Computed values

Compound & Symmetry & Functional & Remark & Result \\
\hline
NaCl-type MgSe & - & PBEsol & - & cell volume V 161.8 Å³; number of formula units Z 4 \\
WMoB2 & I-4m2 & PBEsol & - & cell volume V 163.7 Å³; number of formula units Z 4 \\
SnCd3S2Se2 & R3m & PBEsol & - & cell volume V (hexagonal axes, 24 atoms) 525.5 Å³; volume per atom 21.90 Å³ \\
Hg2Zn2SeS3 & C2 & PET-OMAD-S (machine-learned potential) & - & cell volume V 364.1 Å³; number of atoms in the cell 16; volume per atom 22.76 Å³ \\
HfTiN2 & P4/mmm & r2SCAN & - & cell volume V 42.55 Å³; number of formula units Z 1 \\
Hf3CBi2 & Immm & r²SCAN+rVV10 & - & cell volume V 269.4 Å³; number of atoms in the cell 12 \\
Ag2ZnSiS2Se2 & Fmm2 & r2SCAN & - & cell volume V (32 atoms) 717.0 Å³ \\
Mo2Ru2NiSi4 & P3m1 & PBEsol & - & cell volume V 134.6 Å³; number of atoms in the cell 9; volume per atom 14.96 Å³ \\
CsRbMn2Br6 & P-6m2 & HISS & not the ground state & cell volume V 332.1 Å³; number of formula units Z 1; volume per atom 33.21 Å³ \\
bcc Nb & - & r2SCAN & - & cell volume V (2 atoms) 35.98 Å³ \\
Mg3Ni2Si & Fd-3m & r2SCAN & - & cell volume V (96 atoms) 1417 Å³ \\
TaNb2WSe8 & P-6m2 & r²SCAN+rVV10 & - & cell volume V (12 atoms) 264.2 Å³ \\
2H-SnS2 & P-3m1 & r²SCAN+rVV10 & - & cell volume V (Z = 1) 69.24 Å³ \\
TiMoAl6 & P4/mmm & LDA & - & cell volume V 116.4 Å³; number of formula units Z 1 \\
Cd3ZnS3Te & P3m1 & r2SCAN & - & cell volume V 208.9 Å³; number of formula units Z 1; volume per atom 26.12 Å³ \\
Sc3SnO & P4/mbm & r²SCAN+rVV10 & - & cell volume V 174.9 Å³; number of formula units Z 2 \\
Mg5S4Se & R3m & PBE & - & cell volume V (hexagonal axes) 713.4 Å³; number of formula units Z 3 \\
MoAl2 & Pmmn & PBEsol & - & cell volume V 91.47 Å³; number of formula units Z 2 \\
Ni2AsSe3 & P-3m1 & r²SCAN+rVV10 & - & cell volume V 209.0 Å³; number of atoms in the cell 12 \\
Hf4MnRu & Pmmn & r2SCAN & - & cell volume V (Z = 2) 218.0 Å³ \\
Ti3Mo3Si4 & Amm2 & PBEsol & - & cell volume V (20 atoms) 286.1 Å³; volume per atom 14.30 Å³ \\
Sc2Fe3Al & P63/mmc & r2SCAN & - & cell volume V 183.4 Å³; number of atoms in the cell 12 \\
Co2Sn3Pb & Fmm2 & HSE06 & - & cell volume V (Z = 4) 439.4 Å³ \\
Nb6Ni7 & R-3m & r2SCAN & - & cell volume V (hexagonal axes, Z = 3) 534.7 Å³ \\
La2CoGa & P21/m & r2SCAN & - & cell volume V 203.3 Å³; number of atoms in the cell 8 \\
Sc5N7 & P4/mmm & r²SCAN+rVV10 & - & cell volume V (12 atoms) 147.5 Å³; volume per atom 12.29 Å³ \\
NbMo3Al4 & Pm & PBEsol & - & cell volume V (Z = 1) 122.7 Å³; volume per atom 15.34 Å³ \\
MgPdAu6 & Fmmm & r2SCAN & - & cell volume V (32 atoms) 545.6 Å³; volume per atom 17.05 Å³ \\
Sr2RuH5 & P4/mmm & r2SCAN & - & cell volume V (Z = 1) 108.0 Å³ \\
MgAl2SiN4 & I-42m & r2SCAN & - & cell volume V 167.8 Å³; number of formula units Z 2 \\
SiTe & R3m & r²SCAN+rVV10 & - & cell volume V (hexagonal axes) 149.0 Å³; number of atoms in the cell 6; volume per atom 24.84 Å³ \\
YLuO3 & R-3c & r2SCAN & - & cell volume V (hexagonal axes, Z = 6) 420.6 Å³ \\